Task: estimate the r²SCAN result for Bi$_{3}$Pd$_{12}$Te [P4/mmm].
Answer: d$_{NN}$(Pd–Bi) 2.84 Å, minimum Pd–Pd interatomic distance 2.86 Å and d$_{NN}$(Pd–Te) 2.88 Å

Q: What does r²SCAN+rVV10 give for NpK$_{3}$Rb$_{2}$S$_{6}$ [C2/m]?
A: The enthalpy of formation is -1.3 eV atom⁻¹.

Task: estimate the r²SCAN result for Cr$_{2}$PdNa$_{3}$Se$_{6}$ [C2/m].
Answer: electric field gradient V$_{zz}$ at Cr 1.75 ×10²¹ V/m², η of the EFG at Cr 0.61, unsigned quadrupole coupling constant (QCC) of Cr 6.36 MHz and highest-frequency Cr NQR line 3.37 MHz

Q: What does HSE06 give for hexagonal WSi2 [P6222] (-0.8% uniaxial strain along [11-20])?
A: The calculated E$_{g}$ is 0.4 eV.
Experimentally, WSi2 (hexagonal, P6222) has a band gap of 0.4 eV (film, resistivity vs temperature).

Task: estimate the r²SCAN+rVV10 with HSE06 band edges result for P4/nmm NdOBr(001) on Ia-3 Lu2O3(110) (remark: 4f levels left out).
Answer: valence band offset ΔE$_{v}$ (positive if lower in Lu$_{2}$O$_{3}$) -1.75 eV and conduction band offset ΔE$_{c}$ (positive if lower in Lu$_{2}$O$_{3}$) -1.98 eV

Q: What does r²SCAN give for shandite-type Tl$_{2}$Pd$_{3}$S$_{2}$?
A: The 4d-projected electron count per Pd site in the occupied bands is 9.1, the occupied Pd 4d band centre relative to E$_{F}$ is -3.09 eV, the 6s-projected electron count per Tl site in the occupied bands is 1.6, the occupied Tl 6s band centre relative to E$_{F}$ is -6.00 eV, the 6p-projected electron count per Tl site in the occupied bands is 1.5 and the occupied Tl 6p band centre relative to E$_{F}$ is -3.38 eV.

Task: estimate the r²SCAN with HSE06 band edges result for a tin antisite on the magnesium site (Sn$_{\mathrm{Mg}}$) in stannite SnMgCu$_{2}$S$_{4}$ (remark: further charges may be stable).
Answer: zero-phonon line for hole capture in charge state 0 0.84 eV, relaxation energy for hole capture in charge state 0 0.27 eV, mean phonon energy ħω for hole capture at q = 0 25 meV, Huang–Rhys factor S (lower bound, hole capture, q = 0) 10.9, classical barrier for nonradiative hole capture in charge state 0 0.29 eV and emission peak energy for radiative hole capture in charge state 0 0.57 eV

Task: estimate the r²SCAN result for Y7Ir2Te2 [Imm2].
Answer: yttrium 4d density of states at the Fermi energy per eV per yttrium atom 0.72, iridium 5d density of states at the Fermi energy per eV per iridium atom 0.21, tellurium 5s density of states at the Fermi energy per eV per tellurium atom 0.008 and tellurium 5p density of states at the Fermi energy per eV per tellurium atom 0.044

Q: What does r²SCAN give for InZn$_{2}$Sc [P4/mmm]?
A: The elastic shear modulus is 47.0 GPa, the Young's modulus E is 118 GPa, the Poisson's ratio σ is 0.25, the mass density is 6.60 g/cc, the bulk modulus of elasticity is 79.5 GPa and the universal anisotropy factor A$_{U}$ is 0.44.

Q: What does r²SCAN give for CdBa$_{3}$Te$_{2}$O$_{9}$ [P$\bar{3}$m1]?
A: The interband imaginary permittivity ε″ at 0.5 eV is 11, the interband imaginary permittivity ε″ at 0.75 eV is 11, the interband imaginary permittivity ε″ at 1 eV is 12, the interband imaginary permittivity ε″ at 1.25 eV is 9.0, the interband imaginary permittivity ε″ at 1.5 eV is 3.3 and the interband imaginary permittivity ε″ at 2 eV is 1.4.

Q: What does r²SCAN give for ReNaO$_{2}$F$_{2}$ [Cmcm]?
A: The site-averaged Re spin moment m$_{s}$ in atom-centred spheres is 0.31 μ_B.

Task: estimate the HSE06 result for a disordered solid solution of MgTaBiO$_{6}$ [P4$_{2}$/mnm].
Answer: separation between the VBM and the conduction-band edge close to wave vector (0.2, 0, 0) 2.70 eV

Q: What does r²SCAN give for Sb on Si's site next to interstitial N in diamond cubic Si [Fd-3m]?
A: The ε(2+/1+) − E$_{v}$ is -0.08 eV and the ε(1+/0) − E$_{v}$ is 0.17 eV.

Q: What does r²SCAN give for HfTi3Mn4 [P4/mmm]?
A: The Curie temperature T$_{C}$ is 1230 K, the mean-field transition temperature T$_{MF}$ is 1660 K and the magnon band width is 816 meV.

Q: What does r²SCAN give for Rh$_{3}$Ni$_{3}$Mn$_{2}$ [Pmmm]?
A: The manganese 3d density of states at the Fermi energy per eV per manganese atom is 0.42, the nickel 3d density of states at the Fermi energy per eV per nickel atom is 0.64 and the rhodium 4d density of states at the Fermi energy per eV per rhodium atom is 1.12.

Task: estimate the r²SCAN+rVV10 result for PtK$_{2}$Te$_{2}$ [Immm].
Answer: electron density-of-states effective mass 0.80 m_0, conduction-band effective DOS at 300 K 1.8e+19 per cm³, energy distance from the lowest conduction band to the next 2.03 eV, effective hole mass 0.87 m_0, hole DOS mass m$_{dh}$ 0.83 m_0 and effective density of states in the valence band at 300 K 1.9e+19 per cm³